Task: estimate the r²SCAN result for monoclinic Bi4O5F2 (#4).
Answer: net moment per formula unit 0.00 μB

Task: estimate the r²SCAN result for orthorhombic Ba3ZnNb2O9 (#65).
Answer: total spin moment 0.00 μB per formula unit